DFT results

r2SCAN gives the AuSi$_{2}$P$_{3}$(110) surface (Cmc2$_{1}$) an E$_{surf}$ of 0.44 J m⁻². MACE-MPA-0 (machine-learned potential) predicts that the Nb$_{3}$Ni$_{2}$(110) surface (I4/mmm) (6.8 Å film) has an E$_{surf}$ of 2.04 J m⁻². HSE06 gives the (110) surface of LiCl (F-43m) (15.4 Å film) an E$_{surf}$ of 0.22 J m⁻². r2SCAN gives the CaBe2Ge2-type SrPd$_{2}$Sb$_{2}$(201) surface an E$_{surf}$ of 0.77 J m⁻². r2SCAN gives the LiAuZn$_{2}$(221) surface (Fm$\bar{3}$m) an E$_{surf}$ of 1.04 J m⁻². r2SCAN gives the spinel Li$_{2}$MgMn$_{3}$O$_{8}$(100) surface an E$_{surf}$ of 1.34 J m⁻². vdW-DF-C09 gives the ordered Cs$_{0.2}$Rb$_{0.8}$Br(110) surface (I4/mmm) (13.9 Å film) (remark: doubtful: it includes the strain energy of another functional's geometry) an E$_{surf}$ of 0.19 J m⁻². r²SCAN+rVV10 predicts that the (120) face of Mg$_{3}$V$_{2}$O$_{8}$ (magnesium orthovanadate) (Cmce) has an E$_{surf}$ of 1.32 J m⁻². r2SCAN gives the NbIr(101) surface (Pmma) (terminated by Ir over Nb) an E$_{surf}$ of 2.74 J m⁻². r²SCAN+rVV10 predicts that the orthorhombic perovskite barium hafnium sulfide(101) surface (remark: may be polar) has an E$_{surf}$ of 0.78 J m⁻². HSE06 predicts that the HfCo$_{4}$Ge$_{6}$(001) surface (I$\bar{4}$2m) (8.5 Å film) (remark: doubtful: it includes the strain energy of another functional's geometry) has an E$_{surf}$ of 1.47 J m⁻². r2SCAN predicts that the Ca$_{2}$LaSnN(110) surface (P4/mmm) has an E$_{surf}$ of 0.94 J m⁻². r²SCAN+rVV10 gives the ordered InSb$_{0.75}$As$_{0.25}$(100) surface (P$\bar{4}$3m) (terminated by a half-occupied layer of SbAs over 2 In) an E$_{surf}$ of 0.73 J m⁻². r2SCAN gives the Co$_{7}$Si$_{16}$Sb(331) surface (Fm$\bar{3}$m) (no spin) an E$_{surf}$ of 1.32 J m⁻². Experimentally, Au (Fm-3m) has a mean surface energy of 1.35 J/m² (solid-vapor interface). r2SCAN gives the (110) face of Au (gold) an E$_{surf}$ of 1.00 J m⁻². r2SCAN predicts that the (112) surface of LiPd2Ag (I4/mmm) has an E$_{surf}$ of 1.28 J m⁻². MS-B86bl predicts that the Au$_{2}$SnSb(11$\bar{2}$0) surface (R3m) (6.2 Å film) (remark: doubtful: it includes the strain energy of another functional's geometry) has an E$_{surf}$ of 0.48 J m⁻². r²SCAN+rVV10 predicts that the Ag$_{3}$Sn$_{2}$Ge$_{3}$P$_{6}$(111) surface (I$\bar{4}$3m) (remark: may be polar) has an E$_{surf}$ of 1.02 J m⁻². r2SCAN gives the calcium ferrite-type strontium scandate(001) surface an E$_{surf}$ of 1.22 J m⁻². HSE06 gives the Ba$_{2}$ThAg$_{2}$Se$_{5}$(010) surface (C2/m) (8.7 Å film) an E$_{surf}$ of 0.56 J m⁻². r2SCAN predicts that the (111) surface of La4Rh7Ga6 (Im-3m) has an E$_{surf}$ of 1.14 J m⁻². r²SCAN+rVV10 predicts that the (100) surface of KWO3 (Pm-3m) has an E$_{surf}$ of 1.33 J m⁻². HISS+SOC predicts that the BaAuNiSn$_{2}$(100) surface (P4/nmm) (4.7 Å film) (remark: doubtful: it includes the strain energy of another functional's geometry) has an E$_{surf}$ of 0.67 J m⁻². r2SCAN gives the (112) surface of FeSb2O6 (P42/mnm) an E$_{surf}$ of 0.92 J m⁻².